First-principles data

According to OFR2, NbO [No. 187] has a cell volume of 22.01 Å³, a number of formula units Z of 1 and a volume per atom of 11.01 Å³.
According to r2SCAN+rVV10, Sr3GeO [Pnma] has a cell volume of 508.4 Å³ and a number of atoms in the cell of 20.
At the DFT (r2SCAN) level, Ba3In2Si3 [No. 63] shows a cell volume of 968.3 Å³ and a number of formula units Z of 4.
At the rev-vdW-DF2 level, HfNbS3Te [P3m1] shows a cell volume (Z = 1) of 132.4 Å³.
At the PET-MAD-S 1.6+D3(BJ) (machine-learned potential) level, bronze-phase TiO2 shows a cell volume (24 atoms) of 282.8 Å³ and a volume per atom of 11.79 Å³.
At the DFT (r2SCAN) level, Sr4HfPbO8 [No. 10] shows a cell volume of 213.4 Å³, a number of atoms in the cell of 14 and a volume per atom of 15.24 Å³.
At the DFT (PBEsol) level, Nb2O5 [No. 65] shows a cell volume of 190.8 Å³ and a number of atoms in the cell of 14.
At the hybrid DFT (HSE06) level, Ba2CuScO4 [No. 123] shows a cell volume of 135.9 Å³ and a number of atoms in the cell of 8.
At the PET-OMat-S (machine-learned potential) level, Sn5Se4Te [Immm] shows a cell volume of 575.9 Å³ and a number of formula units Z of 2.
According to r2SCAN+D4, chalcopyrite CdSiAs2 has a cell volume (16 atoms) of 378.7 Å³.
At the DFT (PBEsol) level, LaNi2Si2 [I4/mmm] shows a cell volume (Z = 2) of 159.3 Å³.
According to DFT (r2SCAN), ZnIn2GaSn2 [No. 72] has a cell volume of 590.2 Å³, a number of atoms in the cell of 24 and a volume per atom of 24.59 Å³.
According to rSCAN, NbTiC [No. 129] has a cell volume of 81.93 Å³ and a number of atoms in the cell of 6.
According to DFT (r2SCAN), Mg3N2 [No. 194] has a cell volume of 124.6 Å³ and a number of atoms in the cell of 10.
At the r2SCAN+D4 level, NbS2I2 [No. 12] shows a cell volume (20 atoms) of 590.6 Å³.
At the MACE-MPA-0+D3(BJ) (machine-learned potential) level, Sr2ZrSnO6 [No. 225] shows a cell volume (40 atoms) of 560.3 Å³ and a volume per atom of 14.01 Å³.
According to MACE-MPA-0 (machine-learned potential), Hg2Zn3Se3Te2 [No. 8] has a cell volume of 573.6 Å³, a number of atoms in the cell of 20 and a volume per atom of 28.68 Å³.
At the MACE-MPA-0 (machine-learned potential) level, NiZnC6N6 [No. 225] shows a cell volume of 1099 Å³ and a number of atoms in the cell of 56.
According to vdW-DF2, lakargiite (CaZrO3) has a cell volume of 272.6 Å³, a number of formula units Z of 4 and a volume per atom of 13.63 Å³.
At the MACE-MPA-0 (machine-learned potential) level, NbSiCSn [No. 31] (remark: doubtful: it relaxed to a cell whose proportions differ from the given one's by over 8%) shows a cell volume (Z = 2) of 125.4 Å³ and a volume per atom of 15.67 Å³.
At the hybrid DFT (HSE06) level, AlIn3AsBi3 [Pmm2] shows a cell volume (Z = 1) of 270.8 Å³.
At the PET-OMat-S (machine-learned potential) level, CoCu2Ni [No. 156] shows a cell volume of 45.21 Å³ and a number of atoms in the cell of 4.
At the DFT (PBE) level, Zn3SeS2 [No. 44] shows a cell volume (12 atoms) of 255.3 Å³.
According to DFT (r2SCAN), B2 YRh [Pm-3m] has a cell volume of 39.86 Å³, a number of atoms in the cell of 2 and a volume per atom of 19.93 Å³.